Simulation summary

[MS-B86bl] monoclinic Zr3TaSe7Te (space group Cm, no. 8), two-dimensional crystal, 2L: electron work function = 4.90 eV
[DFT-r2SCAN] monoclinic NbW2Mo8(53-1) surface (space group C2/m, no. 12): electron work function = 4.00 eV
[optPBE-vdW] tetragonal BaIn2Ir4Sn4(001) surface (space group I-42m, no. 121), thickness t = 9.6 Å: electron work function = 4.47 eV
[DFT-r2SCAN] cubic ZrPt3(100) surface, outermost layer 2 Pt, subsurface ZrPt: electron work function = 5.01 eV
[rMS-RPBEl] orthorhombic AuCu5(100) surface (space group Cmmm, no. 65), thickness t = 5.5 Å: electron work function = 4.50 eV
[DFT-r2SCAN] B2 ScRh(111) surface: electron work function = 3.64 eV
[DFT-PBEsol] orthorhombic LiCeSn2(001) surface (space group Cmcm, no. 63), thickness t = 6.8 Å: electron work function = 3.88 eV
[DFT-r2SCAN] VCrB4 (space group P6/mmm), (10-13) surface: electron work function = 4.77 eV
[DFT-r2SCAN] triclinic Ni8GeSi7(01-1) surface (space group P-1, no. 2), outermost layer Si, subsurface Ni, Si and Ni: electron work function = 4.77 eV
[r²SCAN+D3(BJ)-ATM] Ti3Ru2 (space group P4/mmm), (110) surface, 4.3 Å film: electron work function = 4.21 eV
[DFT-r2SCAN] ullmannite-type PdSbSe(110) surface, outermost layer Se, subsurface Pd2SbSe: electron work function = 5.08 eV
[DFT-r2SCAN] orthorhombic W2Si(013) surface (space group Fddd, no. 70): electron work function = 4.61 eV
[DFT-r2SCAN] HfTi2Nb4 (space group R-3m), (01-15) surface: electron work function = 3.50 eV
[DFT-r2SCAN] orthorhombic Ba3Pb5(110) surface (space group Cmcm, no. 63), thickness t = 14.0 Å: electron work function = 2.86 eV
[DFT-HSE06] tetragonal SrLa4Pt4(100) surface (space group I4/m, no. 87), thickness t = 14.3 Å: electron work function = 2.92 eV
[r²SCAN+SOC] tetragonal Nb6VPt(100) surface (space group I4/mmm, no. 139), thickness t = 11.4 Å: electron work function = 4.42 eV
[DFT-r2SCAN] tetragonal Hf5BN4(001) surface (space group I4/m, no. 87): electron work function = 2.60 eV
[r²SCAN+rVV10] SrCa2LaTe4 (space group P2/m), (10-1) surface, ending in CaLaTe2 over SrCaTe2: electron work function = 2.55 eV
[DFT (LDA)] ZrCuGa (space group Pnma), (010) surface, 6.2 Å film: electron work function = 4.62 eV
[DFT-r2SCAN] monoclinic Zr4Co3Rh(100) surface (space group Pm, no. 6), outermost layer ZrCo, subsurface Co: electron work function = 3.82 eV
[DFT-r2SCAN] orthorhombic WRu3(011) surface (space group Pmm2, no. 25), outermost layer a half layer of Ru, subsurface Ru and Ru: electron work function = 4.52 eV
[DFT-r2SCAN] LaPd5 (space group P6/mmm), (11-22) surface: electron work function = 4.15 eV
[DFT (LDA)] tetragonal Ni3Pt4Ga(114) surface (space group I4/mmm, no. 139): electron work function = 5.60 eV
[DFT-r2SCAN] hexagonal RbMo3S3(10-10) surface (space group P63/m, no. 176): electron work function = 2.95 eV